When amorphous Si50P30B20 oxide is calculated with r2SCAN (remark: a learned potential made the glass), the static dielectric constant is 4.34.